Q: What does r2SCAN+rVV10 give for C6H12N2O4Pd [P-1]?
A: The elastic constant C45 is -0.5 GPa, the elastic constant C46 is 0.3 GPa and the elastic constant C56 is -3.4 GPa.

Task: estimate the r2SCAN+rVV10 with HSE06 band edges result for Fm-3m HgF2(111) on Fd-3m Si(111).
Answer: valence-band offset (HgF2 minus Si) -1.54 eV and conduction-band offset (HgF2 minus Si) -0.175 eV

Q: What does SevenNet-l3i5 (machine-learned potential) give for NiAu4Li [P4/mmm] (remark: without LO-TO splitting)?
A: The maximum zone-center phonon frequency (no LO-TO splitting) is 451 cm-1.

Q: What does r2SCAN+rVV10 with HSE06 band edges give for an erbium dopant on a gold site in K5AuP2 [P63/mmc]?
A: The unpaired electron count excluding 4f shells at charge +1 is 1 and the unpaired electron count excluding 4f shells at charge 0 is 0.00.

Task: estimate the r2SCAN+rVV10 result for NbOI2 [C2] (temp. 300 K).
Answer: κ-weighted median phonon group velocity for transport along the most conductive direction 3.6 km/s and median lifetime of phonons carrying heat along the best-conducting direction 10 ps

Q: What does r2SCAN+rVV10 give for CsPaI6 [R-3m]?
A: The electric field gradient V_zz at I is 13.7 ×10²¹ V/m², the η_Q(I) is 0.47, the I quadrupolar coupling constant C_Q (absolute value) is 229 MHz and the highest nuclear quadrupole resonance frequency of iodine is 65.9 MHz.

Task: estimate the HSE06 result for In4AlGaP2As4 [Cm] (-1.5% biaxial strain in the (001) plane).
Answer: average volume per atom 25.1 Å^3/atom

Q: What does r²SCAN give for MgPd2Cu2 [C2/m]?
A: The interband imaginary permittivity ε″ at 3 eV is 9.0 and the interband imaginary permittivity ε″ at 5 eV is 5.6.

Q: What does r2SCAN+rVV10 give for FrGdZnS3 [Cmcm]?
A: The energy above the convex hull is 0.0 meV per atom, the ρ is 5.39 g/cm³ and the SOC-corrected formation energy is -1.740 eV/atom.

Q: What does r²SCAN give for AuCd-type MoPt?
A: The density of states at the Fermi level with spin-orbit coupling is 0.71 per eV per atom.

Q: What does r2SCAN+rVV10 give for CsKIn2Cl4 [P2/m]?
A: The splitting of the top two valence bands is 0.78 eV.

Q: What does PET-OMat-S (machine-learned potential) give for MnPt4Co5 [P4/m]?
A: The average volume per atom is 12.4 Å^3/atom.

Task: estimate the r²SCAN result for AuO [C2/c] (temp. 300 K).
Answer: median heat-carrier MFP 45 nm, median speed of heat-carrying phonons 1.8 km/s and median relaxation time of heat-carrying phonons 26 ps

Q: What does r²SCAN give for Ta5WMo6 [Immm]?
A: The distance between the nearest tungsten and molybdenum atoms is 2.75 Å and the distance between the nearest tantalum and molybdenum atoms is 2.76 Å.

Q: What does HSE06 give for Sr2ErPaBi4 [P2/m] (remark: 4f levels left out)?
A: The theoretical lowest direct bandgap is 0.43 eV.

Q: What does r2SCAN + SOC give for TaCrNi [Amm2]?
A: The magnetocrystalline anisotropy constant is 0.63 MJ/m³, the anisotropy energy E_ani is 0.16 meV per magnetic atom and the spin magnetization μ₀M is 0.17 T.